Computed values

compound & space group & functional & result \\
\hline
cubic Na3Sb & - & TPSS & conventional cell volume (16 atoms) 426.4 Å³ \\
Zn2ScTe4 & R-3m & r²SCAN+rVV10 & conventional cell volume (hexagonal axes, Z = 3) 619.3 Å³; volume per atom 29.49 Å³ \\
CoNiV2Sb4 & P-3m1 & PBEsol & conventional cell volume 142.3 Å³; number of formula units Z 1; volume per atom 17.78 Å³ \\
LiAlC & F-43m & r2SCAN & conventional cell volume 117.1 Å³; number of atoms in the cell 12 \\
ZrS & P4/nmm & vdW-DF3-opt2 & conventional cell volume 70.66 Å³; number of atoms in the cell 4; volume per atom 17.67 Å³ \\
antiperovskite MgCo3C & - & PET-OMat-S (machine-learned potential) & conventional cell volume (5 atoms) 53.62 Å³; volume per atom 10.72 Å³ \\
Sr3Au2Ga4 & C2/m & PBEsol & conventional cell volume 430.4 Å³; number of formula units Z 2; volume per atom 23.91 Å³ \\
Mg3Ga2O6 & I4/mmm & r2SCAN & conventional cell volume (Z = 2) 236.1 Å³; volume per atom 10.73 Å³ \\